Calculated properties

Within HSE06+D3, orthorhombic BN (Pbam, no. 55) is found to have a cell volume V (Z = 8) of 93.92 Å³ and a volume per atom of 5.870 Å³.
cubic IrRuZnGa (F-43m, no. 216) was studied in DFT-r2SCAN, where its cell volume V (16 atoms) equals 217.1 Å³.
n = 2 Ruddlesden–Popper Sr3Ti2O7 was studied in DFT-r2SCAN, where its cell volume V (24 atoms) equals 309.8 Å³.
hexagonal TiMo3N4 (P-6m2, no. 187) was studied in DFT-r2SCAN, where its cell volume V (Z = 1) equals 79.17 Å³.
Within r²SCAN+D3(BJ), C8H8Br4 (P21/c) is found to have a cell volume V of 525.1 Å³ and a number of atoms in the cell of 40.
Within DFT (LDA), trigonal V2O (P-3m1, no. 164) is found to have a cell volume V of 30.02 Å³ and a number of formula units Z of 1.
Within DFT-PBEsol, hexagonal diamond Sn is found to have a cell volume V (4 atoms) of 139.6 Å³.
HfPtGa (P63/mmc) was studied in DFT-r2SCAN, where its cell volume V (6 atoms) equals 100.9 Å³ and its volume per atom equals 16.81 Å³.
Within DFT-PBEsol, trigonal InGaAsSb (P3m1, no. 156) is found to have a cell volume V of 113.9 Å³ and a number of formula units Z of 1.
Cs2LiAgCl4 (P4mm) was studied in MACE-MPA-0 (machine-learned potential), where its cell volume V equals 255.5 Å³ and its number of formula units Z equals 1.
Within PET-OMAD-S (machine-learned potential), rhombohedral HfZrAsP (R3m, no. 160) is found to have a cell volume V (hexagonal axes) of 224.2 Å³ and a number of formula units Z of 3.
Within r²SCAN+rVV10, Li2Pd3Au7 (Fmmm) is found to have a cell volume V (Z = 4) of 761.8 Å³ and a volume per atom of 15.87 Å³.
Within DFT-PBE, monoclinic TiTaNbN3 (C2/m, no. 12) is found to have a cell volume V (24 atoms) of 249.4 Å³.
TiV2C3 (C2/m) was studied in DFT-r2SCAN, where its cell volume V (Z = 4) equals 222.5 Å³.
GdZnIn (P63/mmc) was studied in DFT-r2SCAN, where its cell volume V equals 137.5 Å³ and its number of atoms in the cell equals 6.
Within PET-OMAD-S (machine-learned potential), fluorite-type CoSi2 (Fm-3m, no. 225) is found to have a cell volume V (12 atoms) of 150.0 Å³.
Within r²SCAN+rVV10, CaMgTe2 (P3m1) is found to have a cell volume V of 133.4 Å³ and a number of atoms in the cell of 4.
tetragonal Rh4Ru5 (I4/mmm, no. 139) was studied in DFT-r2SCAN, where its cell volume V equals 245.7 Å³ and its number of formula units Z equals 2.
trigonal Hg3Sb2 (P-3m1, no. 164) was studied in DFT-PBEsol (remark: doubtful), where its cell volume V (Z = 1) equals 132.8 Å³.
Within DFT-r2SCAN, rhombohedral Ti2ZrMoC4 (R3m, no. 160) is found to have a cell volume V (hexagonal axes) of 260.6 Å³ and a number of atoms in the cell of 24.
trigonal Pb3Zn5S6Te2 (P3m1, no. 156) was studied in DFT-PBEsol, where its cell volume V equals 416.9 Å³, its number of formula units Z equals 1 and its volume per atom equals 26.06 Å³.
tetragonal YInN2 (P4/mmm, no. 123) was studied in DFT-PBE, where its cell volume V equals 56.06 Å³ and its number of formula units Z equals 1.
trigonal Ba2AlSn2F11 (P32, no. 145) was studied in DFT-r2SCAN, where its cell volume V (48 atoms) equals 774.2 Å³.
Within DFT-PBEsol, NaBaTaReO6 (F-43m) is found to have a cell volume V of 500.4 Å³, a number of atoms in the cell of 40 and a volume per atom of 12.51 Å³.
orthorhombic Ag6InSb (Pmm2, no. 25) was studied in DFT-PBEsol, where its cell volume V equals 145.4 Å³ and its number of atoms in the cell equals 8.
Within PET-OMAD-S (machine-learned potential), TiN is found to have a cell volume V of 74.24 Å³ and a number of formula units Z of 4.
tetragonal CsThIr4Ge4 (P4/mmm, no. 123) was studied in DFT-r2SCAN, where its cell volume V (Z = 1) equals 217.2 Å³ and its volume per atom equals 21.72 Å³.
Within DFT-r2SCAN, orthorhombic Zn2CdS3 (Cmc21, no. 36) is found to have a cell volume V of 511.9 Å³ and a number of formula units Z of 4.
Within DFT-r2SCAN, Lu2HfO5 (C2/c) is found to have a cell volume V of 433.6 Å³ and a number of atoms in the cell of 32.
In2Al3N2Sb3 (R3m) was studied in DFT (LDA), where its cell volume V (hexagonal axes, Z = 3) equals 667.8 Å³.
half-Heusler LiCdAs (F-43m) was studied in DFT-PBEsol, where its cell volume V (12 atoms) equals 242.1 Å³.
Within PET-OMat-S (machine-learned potential), PtCoGeSi (P4mm) is found to have a cell volume V of 55.59 Å³ and a number of atoms in the cell of 4.